Calculated properties

We ran hybrid DFT (HSE06) on As on the Hf site in NASICON-type NaHf2(AsO4)3 and found that its (-/+) charge transition level above the VBM is 2.86 eV and its (-/+) charge transition level below the CBM is 3.33 eV.
When a Pt atom occupying an In site in amorphous In40O60 (mean over sites) is calculated with DFT (r2SCAN) (remark: the same calculation in HSE06 failed its lab check; a learned potential made the glass), the (0/+) charge transition level above the VBM is 1.97 eV, the acceptor ionization energy (-/0) is 1.48 eV and the (-/+) charge transition level above the VBM is 1.72 eV.
We ran r²SCAN+rVV10 with HSE06 band edges on the Sc vacancy in AgScP2Se6 (P-31c, trigonal) (remark: further charges may be stable) and found that its (3-/2-) charge transition level above the VBM is 1.56 eV and its (3-/2-) charge transition level below the CBM is 0.83 eV.
When a N interstitial in P4ON6 (Pnnm, orthorhombic) is calculated with DD-RSH-CAM, the (0/+) charge transition level above the VBM is 2.31 eV, the donor ionization energy (0/+) is 5.42 eV, the acceptor ionization energy (-/0) is 4.23 eV and the (-/0) charge transition level below the CBM is 3.50 eV.
When an Al atom occupying a Mg lattice site in Mg2ZnSeS2 (Cmc21, orthorhombic) is calculated with hybrid DFT (HSE06) (remark: further charges may be stable), the (0/+) charge transition level above the VBM is 3.75 eV and the donor ionization energy (0/+) is 0.06 eV.
When the Mg vacancy in Mg4TeSe2S (P-4m2, tetragonal) (site 2g at 0 0.5 0.15) is calculated with r²SCAN+rVV10 with HSE06 band edges, the (2-/-) charge transition level above the VBM is 2.11 eV and the (2-/-) charge transition level below the CBM is 0.75 eV.
When a H interstitial in BaZrO3 (R-3c, rhombohedral) is calculated with hybrid DFT (HSE06), the (-/+) charge transition level above the VBM is 3.98 eV and the (-/+) charge transition level below the CBM is 0.72 eV.
When B vacancy in cristobalite-type BAsO4 (I-4) is calculated with hybrid DFT (HSE06) (remark: further charges may be stable), the (+/2+) charge transition level above the VBM is 0.28 eV, the (+/2+) charge transition level below the CBM is 6.58 eV, the (0/+) charge transition level above the VBM is 2.61 eV, the donor ionization energy (0/+) is 4.26 eV, the acceptor ionization energy (-/0) is 3.24 eV and the (-/0) charge transition level below the CBM is 3.62 eV.
We ran hybrid DFT (HSE06) on a Sm atom occupying a Cd lattice site in Cd2GeSiP4 (I-4, tetragonal) (site 2c at 0 0.5 0.25) (remark: 4f levels left out) and found that its (0/+) charge transition level above the VBM is 1.80 eV, its donor ionization energy (0/+) is 0.29 eV, its acceptor ionization energy (-/0) is 2.00 eV and its (-/0) charge transition level below the CBM is 0.08 eV.
We ran r²SCAN with HSE06 band edges on Al on Mg's site in CaMgGe (Pnma) (remark: further charges may be stable) and found that its (0/+) charge transition level above the VBM is 0.28 eV and its donor ionization energy (0/+) is 0.01 eV.
When a Zr atom occupying an Er lattice site in NdEr3S6 (P21/m, monoclinic) (site 2e at 0.68 0.25 0.0) is calculated with r²SCAN with HSE06 band edges (remark: further charges may be stable; 4f levels left out), the (0/+) charge transition level above the VBM is 1.76 eV and the donor ionization energy (0/+) is 0.04 eV.
When the Ag vacancy in AgZn2InTe4 (I-42m, tetragonal) is calculated with hybrid DFT (HSE06), the acceptor ionization energy (-/0) is 0.05 eV and the (-/0) charge transition level below the CBM is 1.48 eV.
We ran hybrid DFT (HSE06) on Rb on Pd's site in Rb2Pd3Se4 (Fddd) (site 8a at 0.12 0.12 0.12) and found that its acceptor ionization energy (-/0) is 0.59 eV and its (-/0) charge transition level below the CBM is 1.03 eV.
When a S atom occupying a F lattice site in BiB2O4F (P32, trigonal) is calculated with r²SCAN with HSE06 band edges, the (2+/3+) charge transition level above the VBM is 0.87 eV, the (2+/3+) charge transition level below the CBM is 5.08 eV, the (+/2+) charge transition level above the VBM is 1.50 eV, the (+/2+) charge transition level below the CBM is 4.45 eV, the acceptor ionization energy (-/0) is 2.37 eV and the (-/0) charge transition level below the CBM is 3.58 eV.
We ran DD-RSH-CAM on an O atom occupying a N lattice site in LiSr2(CN2)Br3 (Fd-3m, cubic) (remark: further charges may be stable) and found that its (-/+) charge transition level above the VBM is 4.81 eV and its (-/+) charge transition level below the CBM is 1.90 eV.
We ran r²SCAN with HSE06 band edges on the Zn vacancy in cubic ZnIn2S4 (remark: further charges may be stable) and found that its (2+/4+) charge transition level above the VBM is 0.81 eV, its (2+/4+) charge transition level below the CBM is 1.55 eV, its (2-/2+) charge transition level above the VBM is 0.90 eV and its (2-/2+) charge transition level below the CBM is 1.46 eV.
We ran DD-RSH-CAM on a Hf interstitial in ordered Hf0.75Zr0.25S2 (R-3m, rhombohedral) (remark: further charges may be stable) and found that its (0/+) charge transition level above the VBM is 1.69 eV, its donor ionization energy (0/+) is 0.25 eV, its acceptor ionization energy (-/0) is 1.82 eV, its (-/0) charge transition level below the CBM is 0.13 eV, its (2-/-) charge transition level above the VBM is 1.89 eV and its (2-/-) charge transition level below the CBM is 0.06 eV.
We ran hybrid DFT (HSE06) on B on Si's site next to N on O's site in alpha-quartz SiO2 (P3221) (remark: B_Si–N_O(+3) may not be converged; B_Si–N_O(+2) has rearranged away from the named sites; the host may rearrange around B_Si–N_O(+2); the host may rearrange around B_Si–N_O(+3)) and found that its (2+/3+) charge transition level above the VBM is 0.14 eV and its (2+/3+) charge transition level below the CBM is 7.64 eV.
We ran DD-RSH-CAM on Mo on V's site in Zn2VN3 (Cmc21) (remark: further charges may be stable) and found that its (0/+) charge transition level above the VBM is 2.18 eV.
We ran hybrid DFT (HSE06) on the Ti vacancy in CuTiPSe5 (P-1, triclinic) (site 2i at 0.23 0.5 0.5) (remark: further charges may be stable) and found that its (+/2+) charge transition level above the VBM is 0.08 eV, its (+/2+) charge transition level below the CBM is 0.86 eV, its (0/+) charge transition level above the VBM is 0.28 eV, its donor ionization energy (0/+) is 0.66 eV, its (2-/0) charge transition level above the VBM is 0.67 eV and its (2-/0) charge transition level below the CBM is 0.26 eV.
We ran hybrid DFT (HSE06) on a Ni atom occupying a Zn lattice site in Ca5ZnO6 (C2/m, monoclinic) and found that its (+/2+) charge transition level above the VBM is 0.59 eV, its (+/2+) charge transition level below the CBM is 4.55 eV, its (0/+) charge transition level above the VBM is 0.75 eV, its donor ionization energy (0/+) is 4.39 eV, its acceptor ionization energy (-/0) is 4.27 eV and its (-/0) charge transition level below the CBM is 0.88 eV.
When C on N's site in BaSi7N10 (Pc) (site 2a at 0.46 0.46 0.15) is calculated with r²SCAN with HSE06 band edges (remark: further charges may be stable), the acceptor ionization energy (-/0) is 2.07 eV and the (-/0) charge transition level below the CBM is 3.21 eV.
When a H interstitial in Na2SiO2(OH)2·4H2O (P-1, triclinic) is calculated with r²SCAN+rVV10 with HSE06 band edges, the (-/+) charge transition level above the VBM is 4.11 eV and the (-/+) charge transition level below the CBM is 2.29 eV.
When the S vacancy in Cu2Al2Se3S (C2, monoclinic) is calculated with r²SCAN with HSE06 band edges, the (0/2+) charge transition level above the VBM is 0.34 eV, the (0/2+) charge transition level below the CBM is 2.12 eV, the acceptor ionization energy (-/0) is 1.84 eV, the (-/0) charge transition level below the CBM is 0.62 eV, the (2-/-) charge transition level above the VBM is 2.38 eV and the (2-/-) charge transition level below the CBM is 0.08 eV.